compound  symmetry  theory  remark  result
ThMgSbN  P4/nmm  r²SCAN  -  volume of the unit cell 179.8 Å³; number of formula units Z 2
InGa2AlP4  Pm  MACE-MPA-0 (machine-learned potential)  -  volume of the unit cell 178.4 Å³; number of formula units Z 1; volume per atom 22.30 Å³
Hf2TaAg  Ama2  PBEsol  -  volume of the unit cell (Z = 4) 302.6 Å³; volume per atom 18.91 Å³
TaAlGe  Cmcm  rMS-RPBEl  -  volume of the unit cell (Z = 4) 194.3 Å³; volume per atom 16.19 Å³
Mg2IrAl3  R-3m  LAK  -  volume of the unit cell (hexagonal axes) 298.9 Å³; number of formula units Z 3
NiScTe2  Pmna  r²SCAN  -  volume of the unit cell (Z = 4) 412.2 Å³
HfZrSO  P3m1  PBEsol  -  volume of the unit cell (Z = 1) 57.21 Å³; volume per atom 14.30 Å³
Al4S4TeSe  Imm2  r²SCAN  -  volume of the unit cell 503.5 Å³; number of formula units Z 2; volume per atom 25.18 Å³
Au4Se4Br3Cl  P1  HSE06+D3(BJ)  -  volume of the unit cell (12 atoms) 314.4 Å³; volume per atom 26.20 Å³
Al4NAs2Bi  I-4  PBEsol  -  volume of the unit cell (Z = 2) 328.7 Å³
bunsenite (NiO)  -  r²SCAN+U  -  volume of the unit cell (8 atoms) 73.20 Å³; volume per atom 9.150 Å³
TiAl3  Cmmm  PET-OMAD-S (machine-learned potential)  -  volume of the unit cell (8 atoms) 126.8 Å³; volume per atom 15.84 Å³
Pb4SnS5  I4/mmm  PBE  -  volume of the unit cell (Z = 2) 534.6 Å³
Li4CrN3  Ibca  r²SCAN  -  volume of the unit cell (64 atoms) 592.0 Å³
W6MoSe6S8  R3  r²SCAN+rVV10  -  volume of the unit cell (hexagonal axes, Z = 3) 1214 Å³
TiFe4Au  F-43m  PBEsol  doubtful  volume of the unit cell 297.8 Å³; number of formula units Z 4; volume per atom 12.41 Å³